DFT results

| Compound | Symmetry | Theory | Convex hull distance ΔE_hull [meV per atom] | ρ [g/cm³] |
|---|---|---|---|---|
| monoclinic AgCoF₃ | No. 12 | r2SCAN+U | 32 | 5.56 |